Calculated properties

compound & symmetry & case & theory & remark & result \\
\hline
Na2Cr2AsSe6 & C2/m & - & DFT (r2SCAN) & - & energy above hull (E$_{hull}$) 14 meV per atom; cohesion energy 3.29 eV per atom; mass per unit volume 4.62 g cm⁻³ \\
Sr2Al2Br & R-3m & - & r²SCAN+rVV10 & - & mean interband ε″ (800–2500 nm) 6.5 \\
AlPb$_{3}$Zr$_{5}$ & P6$_{3}$/mcm & - & Ziman's formula (on r²SCAN's electron-phonon coupling, with PBEsol's spin-orbit correction) & - & temperature coefficient of the phonon-limited resistivity at 300 K (r2SCAN, with any spin-orbit correction) 0.355 % per K \\
Na3Th(CO3)4 & R32 & - & DFT (r2SCAN) & - & shortest C–O bond length 1.25 Å; shortest Na–O bond length 2.31 Å; shortest Th–O bond length 2.40 Å \\
AsIn$_{4}$N$_{2}$P & P3m1 & - & DFT-PBEsol & - & min. optical phonon freq. at Γ (imag. as negative) 31.99 cm-1 \\
LiSiB & F-43m & - & DFT (r2SCAN) & - & volume per atom 11.1 Å³/atom \\
AcKPb$_{2}$Se$_{4}$ & I4/mmm & - & HISS+SOC & - & calculated E$_{g}$^dir 0.798 eV \\
HfNi4Al3 & P4/mmm & - & DFT (r2SCAN) & - & real part of the relative permittivity at 633 nm 2.5; imaginary part of the dielectric constant at a wavelength of 633 nm 11 \\
C$_{20}$H$_{14}$Br$_{2}$O$_{2}$ & P$\bar{1}$ & - & hybrid DFT (HSE06) & - & calculated band-gap energy 3.88 eV \\
half-Heusler ZrNiSn & F-43m & Zr vacancy & r²SCAN with HSE06 band edges & further charges may be stable & number of unpaired electrons per defect of charge 0 2; number of unpaired electrons per defect of charge -1 3; number of unpaired electrons per defect of charge -2 2 \\
Ca$_{2}$IO$_{6}$Rb & Pnnm & - & DFT (r2SCAN) & - & occupation n_4p per Rb atom 5.9; occupied Rb 4p band center relative to the valence band maximum -8.96 eV; occupation n_5p per I atom 1.4; occupied I 5p band center relative to the valence band maximum -5.60 eV; occupation n_2p per O atom 5.1; occupied O 2p band center relative to the valence band maximum -1.93 eV \\
gillardite (Cl$_{2}$Cu$_{3}$H$_{6}$NiO$_{6}$) & - & at T = 300 K & r²SCAN+U & - & phonon thermal conductivity (κ$_{ph}$) 7.6 W/m·K; lattice thermal conductivity κ$_{pure}$ of isotopically pure material 7.7 W/m·K; lattice thermal conductivity at a grain size of 100 nm 4.9 W/m·K; lattice thermal diffusivity 3.1 mm²/s; constant-volume volumetric heat capacity ρc_v 2.47 MJ/(m³ K) \\
Br$_{6}$Cu$_{2}$NaPb & C2/c & - & DFT (r2SCAN) & - & T$_{N}$ 24 K; T$_{MF}$ 148 K; θ$_{CW}$ 147 K \\
IrLaP & P2$_{1}$3 & - & DFT (r2SCAN) & - & partial DOS of La 5d states at E$_{F}$ per eV and La atom 0.52; partial DOS of La 4f states at E$_{F}$ per eV and La atom 0.064; partial DOS of Ir 5d states at E$_{F}$ per eV and Ir atom 0.37; partial DOS of P 3p states at E$_{F}$ per eV and P atom 0.18 \\
BGaP$_{2}$ & P3m1 & -1.5% (0001) biaxial strain & DFT-PBEsol & - & min. optical phonon freq. at Γ (imag. as negative) 66.30 cm-1 \\
Ag$_{5}$NbPd$_{6}$ & Cmmm & - & DFT (r2SCAN) & - & formation energy from the elements -0.16 eV per atom \\
AsIrTe & P2$_{1}$3 & - & SOGGA11 & - & volume per atom 19.6 Å³/atom \\
C$_{6}$H$_{6}$CdCl$_{2}$N$_{4}$ & P2$_{1}$/c & - & r²SCAN+rVV10 & - & bulk modulus B 19 GPa \\
CaInVF6 & P312 & - & hybrid DFT (HSE06) & - & maximum absolute site-projected moment within V spheres 1.55 Bohr magnetons \\
Mg2(BO3)F & Pnma & - & PBEsol, of the electrons alone, at long wavelengths & - & refraction index 1.641; linear birefringence 0.069 \\
Ni$_{9}$YZr$_{2}$ & P4/mmm & - & DFT (r2SCAN) & - & R at λ = 450 nm 60 %; R at λ = 550 nm 63 %; R at λ = 633 nm 64 %; R at λ = 650 nm 63 % \\
CsCl-type ammonium chloride & P$\bar{4}$3m & - & SCAN & - & volume per atom 9.2 Å³/atom \\
CaO$_{5}$V$_{3}$ & P2$_{1}$/m & - & r²SCAN+U & - & ratio of bulk to shear moduli (K/G) 1.93; longitudinal wave speed c$_{L}$ 7.83 km s⁻¹; transverse wave speed c$_{T}$ 4.34 km s⁻¹; average sound velocity 4.83 km s⁻¹; Debye temperature θ$_{D}$ 656 K; theoretical minimum κ$_{L}$ 1.9 W/m·K \\
P63/mmc Nb2GaC(10-10) on R-3m BaGeF6(11-20) & - & - & r²SCAN+rVV10 with HSE06 band edges & this method failed a lab check: a barrier's change between two metals on one substrate & electron Schottky barrier 1.33 eV; hole Schottky barrier 7.22 eV \\
Sr3Mo2Al3 & Pm & - & DFT (r2SCAN) & - & mass per unit volume 3.68 g cm⁻³; energy above the convex hull of competing phases 72 meV per atom; cohesion energy 3.59 eV per atom; total DOS at the Fermi energy 0.64 per eV per atom \\
Co$_{16}$La$_{2}$Ti & R3m & - & DFT (r2SCAN) & - & spontaneous magnetization 1.14 T; P(E$_{F}$) -53 % \\
Br$_{4}$NbOTl & C2 & strained +5.4% in shear between [010] and [100] & rVV10 & - & min. optical phonon freq. at Γ (imag. as negative) 28.31 cm-1 \\
PPd$_{5}$Tl & P4/mmm & - & DFT (r2SCAN) & - & electrical resistivity at 300 K 14.0 μΩ cm \\
CdMgS$_{6}$Zn$_{4}$ & P3m1 & - & WC & - & calculated E$_{g}$^dir 1.570 eV \\
AlGaP2 & P-4m2 & 3 + 3 superlattice & DFT (LDA) & - & volume per atom 20.1 Å³/atom \\
InAl3N3As & Pm & - & DFT-PBEsol & - & avg. NN distance at the As site (4 neighbors) 2.371 Å \\
hexagonal yttrium oxysulfide & P$\bar{3}$m1 & at T = 600 K & DFT (r2SCAN) & - & frequency below which phonons contribute 50% of κ$_{L}$ 78 cm-1; frequency below which phonons contribute 90% of κ$_{L}$ 194 cm-1 \\